Computed values

[GW (G₀W₀@HSE06)] Cu2HgSnTe2S2 [C2]: QP weight at the VBM = 0.72, Z_CBM = 0.76